With r2SCAN + SOC, we obtain for negative charge carriers (e⁻) in BiInAl₂S₆ (C2/c, #15) a thermoelectric power at 600 K and a carrier density of 1e+18 cm⁻³ of -626 μV K⁻¹, a thermoelectric power at 600 K and a carrier density of 1e+19 cm⁻³ of -428 μV K⁻¹, a thermoelectric power at 600 K and a carrier density of 1e+20 cm⁻³ of -234 μV K⁻¹ and a thermoelectric power at 600 K and a carrier density of 1e+21 cm⁻³ of -61 μV K⁻¹. Calculations on mobile holes (h⁺) in V₃Zn₂N (P4₁32, #213) with r2SCAN + SOC (remark: The undoped crystal's own electrons and holes change the coefficient by 10 μV/K or more up to 10²¹ per cm³ at 300 K, up to 10²¹ at 600 K and up to 10²¹ at 900 K, and the second set's often at heavier doping and lower temperature too. Those values, of which some even have their sign reversed, hang on the overlap, and on giving electrons and holes the same relaxation time. r2SCAN can close a real gap. HSE06 gives these bands no gap) yield a thermoelectric power at 300 K and a carrier density of 1e+18 cm⁻³ of -37 μV K⁻¹, a thermoelectric power at 300 K and a carrier density of 1e+19 cm⁻³ of -37 μV K⁻¹, a thermoelectric power at 300 K and a carrier density of 1e+20 cm⁻³ of -35 μV K⁻¹ and a thermoelectric power at 300 K and a carrier density of 1e+21 cm⁻³ of 6 μV K⁻¹. With r2SCAN and r2SCAN+rVV10, we obtain for Pb₃SnTe₄ (Pmn2₁, #31) a refractive index for light polarized along the a axis of 3.093, a nb of 3.617 and an index of refraction for c-polarized light of 4.555. Calculations on negative charge carriers (e⁻) in Sr₂Mg₃H₁₀ (C2/m, #12) with HSE06 + SOC yield a thermoelectric power at 300 K and a carrier density of 1e+18 cm⁻³ of -513 μV K⁻¹, a thermoelectric power at 300 K and a carrier density of 1e+19 cm⁻³ of -317 μV K⁻¹, a thermoelectric power at 300 K and a carrier density of 1e+20 cm⁻³ of -132 μV K⁻¹ and a thermoelectric power at 300 K and a carrier density of 1e+21 cm⁻³ of -35 μV K⁻¹. With r2SCAN+SOC, we obtain for a Mg₂TaN₃(110) slab (C2/c, #15) (9.9 Å slab) a valence band maximum below the vacuum level of 4.50 eV. With r2SCAN, we obtain for a Li₃Zn₂Be₈B₃O₁₆(110) slab (P-4, #81) a surface formation energy of 1.15 J/m2. With HSE06, we obtain for a double perovskite NaCa₂IO₆(010) slab (top layer O, then O, from the bulk band edges) a CBM depth below vacuum of 3.01 eV. With r2SCAN+rVV10, we obtain for Mg₄CdTe₅ (P3m1, #156) (T/K = 300) a lattice thermal conductivity along the a axis within a single 100 nm grain of 3.8 W/m-K, a b-axis lattice thermal conductivity of a single 100 nm grain of 3.8 W/m-K and a grain-interior phonon thermal conductivity parallel to c at 100 nm grain size of 1.5 W/m-K.